Compound; Symmetry; Theory; Result
InSn3Sb (indium tin antimonide); C2/m; r²SCAN+rVV10; "unit cell volume 701.6 Å³; number of atoms in the cell 20"
intermetallic TiNi2; Fd-3m; PET-OMat-S (machine-learned potential); cell volume (Z = 8) 299.1 Å³
Zr2PtSi (zirconium platinum silicide); Amm2; DFT (r2SCAN); "unit cell volume 150.4 Å³; number of formula units Z 2; volume per atom 18.80 Å³"
La2RuFeSi2 (lanthanum ruthenium iron silicide); P-4m2; PET-OMat-S (machine-learned potential); "volume of the unit cell 126.9 Å³; number of formula units Z 1"
zinc chromate (ZnCrO4); Cmcm; DFT (r2SCAN); "volume of the unit cell 286.1 Å³; number of formula units Z 4"
intermetallic GaAlBi2; R3m; MACE-MPA-0 (machine-learned potential); conventional cell volume (hexagonal axes, 12 atoms) 393.7 Å³
CuBS2; I-42d; DFT-LDA; "unit cell volume 215.4 Å³; number of formula units Z 4"
NaLiTa2O6 (sodium lithium tantalum oxide); Cmmm; MACE-MPA-0 (machine-learned potential); "unit cell volume 239.3 Å³; number of formula units Z 2"